Calculated properties

r²SCAN+rVV10 gives monoclinic LaNb3O9 [No. 12] a cell volume (Z = 4) of 730.6 Å³. DFT-r2SCAN predicts that FeCoP [Pnma] has a unit cell volume (12 atoms) of 129.0 Å³. DFT-r2SCAN predicts that cubic InPO4 [No. 216] has a conventional cell volume of 536.2 Å³ and a number of atoms in the cell of 24. DFT-r2SCAN predicts that tetragonal Cs2VF5 [No. 123] has a volume of the conventional unit cell (8 atoms) of 176.6 Å³. PET-OMat-S (machine-learned potential) predicts that tetragonal MoCrW [No. 115] has a unit cell volume of 180.8 Å³ and a number of atoms in the cell of 12. DFT-PBEsol gives tetragonal CuZnHgBTe4 [No. 82] a volume of the unit cell (Z = 2) of 411.4 Å³ and a volume per atom of 25.71 Å³. DFT-r2SCAN predicts that monoclinic In4N3P [No. 9] has a unit cell volume (32 atoms) of 569.1 Å³. r²SCAN+D3(BJ) gives trigonal Rb2GeF6 [No. 164] a volume of the conventional unit cell of 137.5 Å³ and a number of formula units Z of 1. DFT-PBEsol predicts that orthorhombic AgCuAs2S2 [No. 26] has a cell volume of 248.7 Å³, a number of formula units Z of 2 and a volume per atom of 20.72 Å³. r²SCAN+U gives monoclinic CrUO6 [No. 15] a cell volume V of 563.8 Å³ and a number of formula units Z of 4. DFT-r2SCAN gives monoclinic CuAlGeSiP4 [No. 7] a unit cell volume (Z = 2) of 303.0 Å³ and a volume per atom of 18.94 Å³. DFT-PBEsol predicts that hexagonal ZnSe has a unit cell volume of 89.69 Å³, a number of atoms in the cell of 4 and a volume per atom of 22.42 Å³.